At the r2SCAN level, CuAl [P21/m] shows a plasma frequency of 6.08 eV, a v_F,rms of 9.56 ×10⁵ m/s, a ρ_0 × λ of 13.5 ×10⁻¹⁶ Ω m², a lowest Drude plasma frequency of 5.56 eV, a largest principal plasma frequency of 6.37 eV and a product of resistivity and electron mean free path along the most favourable axis of 12.7 ×10⁻¹⁶ Ω m².

According to r²SCAN+rVV10, a neutral vacant Te site in hexagonal Bi2Ge2Te5 has a net moment change per monovacancy (ΔM_vac) of 0.00 Bohr magnetons.

At the r²SCAN+rVV10 level, Sr2BiSnSe5 [Cmc21, orthorhombic] shows a 4d-projected local density of states at the Fermi level per eV per strontium atom of 0.039, a 6s-projected local density of states at the Fermi level per eV per bismuth atom of 0.002, a 6p-projected local density of states at the Fermi level per eV per bismuth atom of 0.36, a 5s-projected local density of states at the Fermi level per eV per tin atom of 0.24, a 5p-projected local density of states at the Fermi level per eV per tin atom of 0.069 and a 4p-projected local density of states at the Fermi level per eV per selenium atom of 0.10.

At the r2SCAN level, Cu2In2SeS3 [C2, monoclinic] shows an e-ph coupling parameter for 0.1 doped holes per atom using the r²SCAN functional of 0.18, an Allen–Dynes log-average phonon frequency (0.1 holes/atom, r2SCAN) of 12.3 meV, a r2SCAN superconducting transition temperature from anisotropic theory with 0.1 holes per atom of 0.0 K and a r2SCAN superconducting transition temperature at a doping of 0.1 holes per atom of 0.0 K.

According to r2SCAN, Hf5NbRh4 [P4/mmm, tetragonal] has a 5d-projected local density of states at the Fermi level per eV per hafnium atom of 0.63, a 4d-projected local density of states at the Fermi level per eV per niobium atom of 1.31 and a 4d-projected local density of states at the Fermi level per eV per rhodium atom of 0.44.

According to r2SCAN, a Hf3NbC2N2(0001) slab [R-3m, rhombohedral] (top layer N, then Hf and, on the other side, top layer Hf, then C) has an average surface energy of the two slab faces of 2.84 J m-2 and a mean tensile surface stress averaged over in-plane directions of -1.8 N/m.

According to r²SCAN+D3, WB4 [P63/mmc, hexagonal] has a G_iso of 236 GPa, an effective isotropic Young modulus Y of 565 GPa, an aggregate Poisson's ratio of 0.197, a stiffness matrix element C11 of 594 GPa, a stiffness matrix element C12 of 122 GPa and a stiffness matrix element C13 of 102 GPa.

At the HSE06 with spin–orbit coupling level, electrons in AgGeNbO5 [C2/c] shows a S (900 K, doping 1e+18 cm⁻³) of -722 μV K⁻¹, a S (900 K, doping 1e+19 cm⁻³) of -524 μV K⁻¹, a S (900 K, doping 1e+20 cm⁻³) of -330 μV K⁻¹ and a S (900 K, doping 1e+21 cm⁻³) of -156 μV K⁻¹.

At the r²SCAN+rVV10 with HSE06 band edges level, V on W's site in WSeS [P-3m1] shows a (0/-) thermodynamic transition level above the valence band edge of 0.10 eV and a (0/-) thermodynamic transition level below the conduction band edge of 1.29 eV.

According to r²SCAN+rVV10, C19H14Cl2O2 [P-1] has an electron effective mass at 4° from the a axis of 7.6 m₀ and a m_e* at 12° from the ab-plane normal of 14 m₀.

According to r²SCAN shifted to the HSE06 gap, Sr2ClF3 [P-3m1] has a n(0) of 1.60, an ion-clamped dielectric constant of 2.56, a refractive index at 589 nm of 1.61, a long-wavelength Δn of 0.013, a Δn(589 nm) of 0.014 and an Abbe no. of 69.

According to r²SCAN+rVV10, a CuRhO2(10-14) [R-3m]/Ca4As2O(001) [I4/mmm] stack has a minimum distance across the interface d_min of 1.92 Å.

According to r2SCAN, K2Sc2Se3 [R-3m] has a K_0 of 27 GPa.

According to r2SCAN, Mo5Cr [Cmmm, orthorhombic] has a theoretical VBM–CBM gap of 0.00 eV.

At the r2SCAN level, CdHfGeO5 [C2/c] shows an average volume of cadmium atoms by Bader partitioning of 15.7 Å^3, an average volume of hafnium atoms by Bader partitioning of 9.8 Å^3, an average volume of germanium atoms by Bader partitioning of 7.8 Å^3 and an average volume of oxygen atoms by Bader partitioning of 14.4 Å^3.

According to r2SCAN, SrAu2Sb [Cmcm, orthorhombic] has a free-carrier plasma energy without interband screening of 3.85 eV, a smallest eigenvalue of the unscreened plasma frequency tensor of 3.10 eV, a lowest plasmon excitation energy of 11.68 eV, a total solar absorptance of an opaque surface of 49 %, a visible transmittance T_vis at a film thickness of 10 nm of 23 % and a hyperbolic window width of 0.00 eV.

At the r2SCAN level, D019 Ti3In [P63/mmc, hexagonal] shows a formation enthalpy of -0.18 eV/atom.

According to r2SCAN, CrMn6GaN2 [P4/mmm, tetragonal] (remark: metallic, and in good metals electrons carry most of the heat) has a B/G ratio of 1.52, a speed of longitudinal sound waves of 6.03 km/s, a speed of sound (transverse waves) of 3.57 km/s, a mean acoustic wave velocity of 3.95 km/s, a Debye characteristic temperature of 506 K and a κ_L,min of 1.4 W m-1 K-1.

According to r2SCAN, ZrTa4Nb5 [P4/mmm, tetragonal] has a 400–700 nm absorption cross section per volume of a sphere in water in the small-particle limit of 17 μm²/μm³ and a 700–1350 nm absorption cross section per volume of a sphere in water in the small-particle limit of 3.7 μm²/μm³.

At the PET-OMat-S (machine-learned potential) level, BaPtP [P-6m2, hexagonal] shows an average volume per atom of 24.7 Å³ per atom.

At the HSE06 level, Zr2Se3 [C2/m, monoclinic] shows a theoretical VBM–CBM gap of 0.00 eV.

At the vdW-DF3-opt2 level, Hf2Zr2SiC2 [Cmcm, orthorhombic] shows an electronic density of states near the Fermi level (within about 0.4 eV) of 0.465 states/eV per atom and a mixing energy relative to Zr4SiC2 and Hf4SiC2 in the Cmcm structure of 18.89 meV/atom.

At the r²SCAN+rVV10 level, CsPmCdSe3 [Cmcm, orthorhombic] shows a centre of gravity of the occupied Se 4p states with respect to the top of the valence band of -1.52 eV.

At the r²SCAN+rVV10 level, an InGaAs2(112) [P-4m2] [zincblende (110)]/HgCdTe2(100) [P-4m2] [zincblende (110)] stack shows an interfacial work of separation of 0.48 J m-2, a minimum distance across the interface d_min of 2.52 Å and an interfacial dipole shift of 0.06 eV.

According to r2SCAN, Cu2S [Pn-3m, cubic] has a hull distance of 101 meV/atom, a cohesive energy E_c of 3.70 eV/atom and a theoretical density of 4.47 g/cm³. Experiment gives Cu2S (phase not stated) a cohesive energy of 3.55 eV per atom (heats of formation) and a density of 5.6 g/cm³ (293 to 298 K).

At the r2SCAN level, ZrTa2 [P63/mmc] shows a stiffness matrix element C11 of 201 GPa, a stiffness matrix element C12 of 147 GPa, a stiffness matrix element C13 of 127 GPa, a stiffness matrix element C33 of 219 GPa and a stiffness matrix element C44 of 23.9 GPa.

At the r2SCAN level, the (112) surface of TiW2Re [Immm] (remark: on (112), C next to Re, Ti and W, O to Ti and W) shows an energy barrier for CO dissociation from the molecularly adsorbed state (r²SCAN) of 0.55 eV and a TS energy for CO bond scission calculated with the r2SCAN meta-GGA of -1.95 eV.

According to r²SCAN+U, Mg4MnTiO8 [P2/m] has a theoretical density of 3.67 g/cm³ and a formation energy with respect to competing phases of 335 meV/atom.

According to HSE06 with spin–orbit coupling, electrons in chalcopyrite MgSnSb2 has a S (600 K, doping 1e+18 cm⁻³) of -439 μV K⁻¹, a S (600 K, doping 1e+19 cm⁻³) of -281 μV K⁻¹, a S (600 K, doping 1e+20 cm⁻³) of -174 μV K⁻¹ and a S (600 K, doping 1e+21 cm⁻³) of -75 μV K⁻¹.

According to r2SCAN, Fe5IrPt2 [I4/mmm, tetragonal] has an Ir local moment of 0.83 Bohr magnetons and a Pt local moment of 0.45 Bohr magnetons.

According to r2SCAN, Ir2PtB2 [I4/mmm] has an interband contribution to ε_2 at 3 eV of 12 and an interband contribution to ε_2 at 5 eV of 9.7.

According to r2SCAN, Fe10Al6B [P-31m] has an average volume of iron atoms by Bader partitioning of 15.2 Å^3, an average volume of aluminum atoms by Bader partitioning of 7.7 Å^3 and an average volume of boron atoms by Bader partitioning of 9.8 Å^3.